Simulation summary

Calculations on InPt3Sr2Si4 (P-4m2) with r2SCAN yield a volume of 19.2 Å³/atom.